Computed values

H2 O2 U1 in R-3m by rVV10 -> calculated minimum vertical band gap 2.154 eV
Rb2UO2Cl4·2H2O in P-1 by DFT-r2SCAN -> Rb 4p orbital occupancy per atom 6.0, DOS-weighted average of E − E_VBM over occupied Rb 4p states -7.87 eV, U 6d orbital occupancy per atom 1.8, DOS-weighted average of E − E_VBM over occupied U 6d states -2.57 eV, U 5f orbital occupancy per atom 2.7, DOS-weighted average of E − E_VBM over occupied U 5f states -1.53 eV
γ-Y2Si2O7, nitrogen substitutional on oxygen, Wyckoff position 2a (0, 0, 0) by DFT-HSE06 -> E(+1/0) - E_VBM 1.26 eV, E_CBM - E(+1/0) 5.47 eV, E(0/−1) - E_VBM 2.78 eV, E_CBM - E(0/−1) 3.95 eV
PdRh2Te2 (palladium rhodium telluride) in Ibam by DFT-r2SCAN -> Fermi-level DOS projected onto Pd 4d orbitals (per eV per Pd atom) 0.14, Fermi-level DOS projected onto Rh 4d orbitals (per eV per Rh atom) 0.39, Fermi-level DOS projected onto Te 5s orbitals (per eV per Te atom) 0.031, Fermi-level DOS projected onto Te 5p orbitals (per eV per Te atom) 0.19
Cl4 K1 O1 V1 in C2 by r²SCAN+rVV10 -> calculated minimum direct band gap 1.51 eV
KCuCrCl6 in C2 by r²SCAN+U+rVV10 -> EFG V_zz (K) -1.36 ×10²¹ V/m², quadrupole asymmetry parameter for potassium 0.03, K quadrupolar coupling magnitude 1.98 MHz, highest NQR transition frequency for K 0.989 MHz, EFG V_zz (Cu) -18.7 ×10²¹ V/m², quadrupole asymmetry parameter for copper 0.02
Ni2 O12 S3 in C2/c by r²SCAN+U -> g(E_F) 0.27 per eV per atom
amorphous In47Sn31Si22 oxide by r²SCAN+rVV10 (remark: a learned potential made the glass; this method failed its lab check; its conductivities tend to be low) -> k_AF (T = 100 K) 0.395 W m⁻¹ K⁻¹, k_AF (T = 150 K) 0.509 W m⁻¹ K⁻¹, k_AF (T = 200 K) 0.585 W m⁻¹ K⁻¹, k_AF (T = 250 K) 0.638 W m⁻¹ K⁻¹, k_AF (T = 400 K) 0.721 W m⁻¹ K⁻¹, k_AF (T = 500 K) 0.747 W m⁻¹ K⁻¹
Na4Dy3ScTe8 (sodium dysprosium scandium telluride) in R-3m by r²SCAN+rVV10 (remark: 4f levels left out) -> energy above hull (E_hull) 5 meV/atom, density 5.63 g/cc, formation energy per atom including spin-orbit coupling -1.510 eV per atom
Ca4Ag2O (calcium silver oxide) in I4/mmm by DFT-r2SCAN -> unscreened free-carrier plasma energy ħω_p 3.10 eV, lowest principal unscreened plasma frequency 1.51 eV, lowest plasmon energy 2.78 eV, energy width of the transparent range above the plasmon 0.00 eV, −Re(ε)/Im(ε) at a wavelength of 633 nm 1.0, absorptance averaged over the solar spectrum in the opaque limit 39 %
Re2 S2 Se1 Te1 in Imm2, 1/1 SL by DFT-HSE06 (remark: doubtful: it includes the strain energy of another functional's geometry) -> ΔH_f -0.49 eV per atom
MgCdSn2P4 (magnesium cadmium tin phosphide) in I-4, (2 1 1) face by DFT-r2SCAN -> surface energy γ 0.78 J m⁻²